{"formula": "monoclinic Ag5 Si1", "sg": "C2/m, monoclinic", "xc": "SevenNet-l3i5 (machine-learned potential)", "cell volume (12 atoms) [Å³]": 211.0}
{"formula": "tetragonal Co1 Na1 O4 Ta1", "sg": "P4322, tetragonal", "xc": "PBE+U", "cell volume [Å³]": 348.3, "number of atoms in the cell": 28}
{"formula": "VSb2Se6", "sg": "P-31m", "xc": "r2SCAN+rVV10", "cell volume [Å³]": 226.1, "number of atoms in the cell": 9, "volume per atom [Å³]": 25.12}
{"formula": "monoclinic Co1 Mn1 Ni2 Pd2", "sg": "P2/m, monoclinic", "xc": "r2SCAN meta-GGA", "cell volume (Z = 1) [Å³]": 76.48}
{"formula": "trigonal Ba1 Ca2 P2", "sg": "P-3m1, trigonal", "xc": "SCAN", "cell volume (Z = 1) [Å³]": 154.3}
{"formula": "orthorhombic B4 Dy1 Ir6", "sg": "Pmmm, orthorhombic", "xc": "r2SCAN meta-GGA", "cell volume (Z = 1) [Å³]": 156.1, "volume per atom [Å³]": 14.19}
{"formula": "rutile niobium dioxide", "xc": "SevenNet-0 (machine-learned potential)", "cell volume (6 atoms) [Å³]": 73.31}
{"formula": "monoclinic calcium gallate", "sg": "P21/m, monoclinic", "xc": "r2SCAN meta-GGA", "cell volume (14 atoms) [Å³]": 158.9, "volume per atom [Å³]": 11.35}
{"formula": "triclinic C10H7F2NO3S", "sg": "P-1, triclinic", "xc": "r2SCAN+D3(BJ)", "cell volume [Å³]": 525.1, "number of atoms in the cell": 48}
{"formula": "cubic Ir3 W1", "sg": "Pm-3m, cubic", "xc": "MACE-MPA-0 (machine-learned potential)", "cell volume (4 atoms) [Å³]": 58.68}
{"formula": "Mg2Cd2Se3Te", "sg": "C2", "xc": "WC", "cell volume [Å³]": 458.3, "number of atoms in the cell": 16, "volume per atom [Å³]": 28.64}
{"formula": "cubic Cu4 Ni1 Pt3 Sc4 Sn4", "sg": "P-43m, cubic", "xc": "r2SCAN meta-GGA", "cell volume (Z = 1) [Å³]": 266.6}
{"formula": "monoclinic Hg3 Se1 Te3 Zn1", "sg": "Cm, monoclinic", "xc": "HISS", "cell volume (16 atoms) [Å³]": 503.5}
{"formula": "Sn", "sg": "C2/m", "xc": "r2SCAN meta-GGA", "cell volume [Å³]": 589.1, "number of atoms in the cell": 16}
{"formula": "tetragonal Hf2 O8 Si1 Sn1", "sg": "I-4m2, tetragonal", "xc": "MACE-MPA-0+D3(BJ) (machine-learned potential)", "cell volume (24 atoms) [Å³]": 290.6}
{"formula": "cinnabar mercury telluride", "xc": "PET-OMAD-S+D3(BJ) (machine-learned potential)", "cell volume [Å³]": 165.8, "number of atoms in the cell": 6}
{"formula": "Pb2FeMoO6", "sg": "Fm-3m", "xc": "r2SCAN+rVV10", "cell volume [Å³]": 496.8, "number of atoms in the cell": 40}
{"formula": "trigonal C6 Si4 Ta1 W1", "sg": "P3m1, trigonal", "xc": "r2SCAN meta-GGA", "cell volume (Z = 1) [Å³]": 137.1, "volume per atom [Å³]": 11.42}
{"formula": "orthorhombic Ir1 Mo1 Ru1 W1", "sg": "Pmmm, orthorhombic", "xc": "DFT (PBEsol)", "cell volume (Z = 1) [Å³]": 58.12, "volume per atom [Å³]": 14.53}
{"formula": "tetragonal Hf1 O8 Si2 Zr1", "sg": "I-4, tetragonal", "xc": "DFT (PBE)", "cell volume [Å³]": 240.4, "number of formula units Z": 2, "volume per atom [Å³]": 10.02}
{"formula": "tetragonal hafnium silicate", "sg": "I41/amd, tetragonal", "xc": "r2SCAN+U", "cell volume (24 atoms) [Å³]": 258.7}
{"formula": "rhombohedral Li3 Mo2 N4", "sg": "R-3m, rhombohedral", "xc": "r2SCAN meta-GGA", "cell volume (hexagonal axes, Z = 3) [Å³]": 267.0}
{"formula": "rhombohedral Sb1 Sn4 Te2", "sg": "R-3m, rhombohedral", "xc": "r2SCAN meta-GGA", "cell volume (hexagonal axes) [Å³]": 1441, "number of atoms in the cell": 42}
{"formula": "monoclinic Al1 Cu1", "sg": "P2/m, monoclinic", "xc": "MACE-MPA-0 (machine-learned potential)", "cell volume (Z = 3) [Å³]": 81.34}